First-principles data

* Ba2AuIn3 (Cm, No. 8): r2SCAN single-crystal elastic constant C46 6.5 GPa